Calculated properties

[r2SCAN] GaAlTi6C2 (space group Fm-3m): mean linear thermal expansion coefficient at 300 K = 6.588 10⁻⁶/K, mean Grüneisen parameter at 300 K = 1.336, heat capacity at constant pressure at 300 K = 210.4 J/(mol K), entropy at 298.15 K = 231.3 J/(mol K)